Calculated properties

Q: What does r2SCAN give for Pd$_{5}$VP (P4/mmm)?
A: The energy above hull is 0.0 meV/atom, the cohesive energy is 4.52 eV/atom, the states at Fermi level is 0.44 per eV per atom, the unenhanced Sommerfeld coefficient is 7.28 mJ/(mol K²) and the density is 9.81 g/cm³.

Task: estimate the r2SCAN+rVV10 result for melt-quenched amorphous P$_{2}$O$_{5}$-doped SiO$_{2}$ (17.6 mol% P$_{2}$O$_{5}$) (remark: a learned potential made the glass).
Answer: vibrational entropy at 300 K 1.72 k_B per atom and zero-point energy 106 meV/atom

Task: estimate the r2SCAN+rVV10 result for CuRhTe4 (P2/m).
Answer: energy above hull 9 meV/atom, cohesive energy 3.59 eV/atom, states at Fermi level 0.33 per eV per atom, unenhanced Sommerfeld coefficient 4.68 mJ/(mol K²), density 7.54 g/cm³ and formation energy with spin-orbit coupling -0.262 eV/atom

Q: What does r2SCAN give for Pt$_{9}$Mn$_{2}$W (P4/mmm)?
A: The energy above hull is 6 meV/atom, the cohesive energy is 5.90 eV/atom, the states at Fermi level is 0.54 per eV per atom, the unenhanced Sommerfeld coefficient is 15.2 mJ/(mol K²), the density is 18.76 g/cm³ and the formation energy with spin-orbit coupling is -0.416 eV/atom.